BaSrPt [R3m] by a learned potential, quasi-harmonic to first order, on a structure that the potential relaxed and DFT didn't -> thermal expansion along c at 300 K by a learned potential 12.0 10⁻⁶/K
Bi3CuZr5 [P6_3/mcm, hexagonal] by a learned potential, quasi-harmonic to first order, on a structure that the potential relaxed and DFT didn't -> thermal expansion along c at 300 K by a learned potential 11.3 10⁻⁶/K